Simulation summary

At the hybrid DFT (HSE06) level, rhombohedral Ca$_{3}$SiN$_{3}$ (R$\bar{3}$, no. 148) shows a calculated band-gap energy of 1.1 eV.
According to HSEsol, orthorhombic Ti$_{3}$Mo$_{5}$ (Fmmm, no. 69) has an electronic density of states near the Fermi level (within about 0.2 eV) of 0.838 states/eV per atom.
According to DFT (r2SCAN), rhombohedral Ce$_{3}$Pm$_{4}$SmN$_{8}$ (R$\bar{3}$m, no. 166) has an average volume per atom of 16 Å³ per atom.
At the DFT (r2SCAN) level, tetragonal CaIr$_{2}$ZnSi (P4/nmm, no. 129) shows a N(E$_{F}$) including spin-orbit coupling of 0.25 per eV per atom and a binding energy per atom relative to free atoms (SOC included) of 4.96 eV/atom.
At the r²SCAN with HSE06 band edges level, a vacancy on the Ge sublattice (V$_{\mathrm{Ge}}$) in monoclinic Cu$_{2}$CdGeTe$_{2}$S$_{2}$ (C2, no. 5) shows a charge-state transition level (1+/2+) referenced to the VBM of 0.42 eV and a charge-state transition level (1+/2+) under the CBM of 0.63 eV.
At the DFT (r2SCAN) level, tetragonal ZnSnP$_{2}$ (zinc tin phosphide) (P$\bar{4}$m2, no. 115) (remark: signs depend on the cell's orientation) shows a piezoelectric charge coefficient d15 of 0.4 pC/N and a piezoelectric charge coefficient d31 of -0.1 pC/N.
At the DFT (r2SCAN) level, electron self-trapping in orthorhombic Ca$_{3}$SiO (Imma, no. 74) (remark: no self-trapped carrier was found) shows a self-trapping energy of 0.00 eV.
According to DFT (r2SCAN), Gd2Mg3Ni2 (Cmmm) has a bulk modulus B of 53 GPa.
According to r²SCAN+rVV10, glassy 42.9Ta$_{2}$O$_{5}$–57.1BaO (mol%) (remark: a learned potential made the glass; this method failed its lab check; its conductivities tend to be low) has an Allen–Feldman thermal conductivity κ$_{AF}$ at room temperature of 0.470 W/(m K) and a thermal diffusivity at room temperature of 0.242 mm²/s.
According to r²SCAN+rVV10, orthorhombic ordered SnTe$_{0.25}$S$_{0.75}$ (Pmn2$_{1}$, no. 31) has an electron band mass of 0.40 m_0.
At the DFT (r2SCAN) level, hexagonal Sr$_{5}$Al$_{5}$Sb (P$\bar{6}$m2, no. 187) shows a L* of 75, an a* value of 6, a CIELAB b* of -1 and a CIE 1976 a,b chroma of 6.
At the HSE06 + spin-orbit coupling level, electrons in the conduction band of trigonal SrGaGeH (P3m1, no. 156) shows a highest power factor normalised by the relaxation time at room temperature of 17 ×10¹⁰ W/(m K² s), a highest power factor normalised by the relaxation time at 600 K of 42 ×10¹⁰ W/(m K² s) and a highest power factor normalised by the relaxation time at 900 K of 74 ×10¹⁰ W/(m K² s).
According to DFT (r2SCAN), monoclinic Ga$_{4}$NbO$_{8}$ (C2/m, no. 12) has a Pugh's ductility index (B/G) of 2.24, a longitudinal sound velocity of 6.88 km/s, a v$_{t}$ of 3.64 km/s, an average sound velocity of 4.07 km/s, a Debye temperature (Θ$_{D}$) of 537 K and a glass limit of κ$_{lat}$ of 1.5 W/(m K).
At the r²SCAN+U level, monoclinic SrV$_{6}$O$_{11}$ (Cc, no. 9) shows a r.m.s. amplitude of vibration of strontium parallel to the a axis at 298 K of 0.099 Å, an rms displacement of Sr along the b axis at 298 K of 0.089 Å, an rms vibrational amplitude of strontium in the c direction at 298 K of 0.090 Å, a r.m.s. amplitude of vibration of vanadium parallel to the a axis at 298 K of 0.061 Å, an rms displacement of V along the b axis at 298 K of 0.061 Å and an rms vibrational amplitude of vanadium in the c direction at 298 K of 0.065 Å.
According to DFT (r2SCAN), orthorhombic CaRuCu (Imma, no. 74) has a L* of 82, an a* value of 0.00, a CIELAB b* of 1 and a CIE 1976 a,b chroma of 1.
At the DFT (r2SCAN) level, tetragonal CaY$_{4}$In$_{5}$ (P4/mmm, no. 123) shows a L* of 82, an a* value of -1, a CIELAB b* of -2 and a CIE 1976 a,b chroma of 2.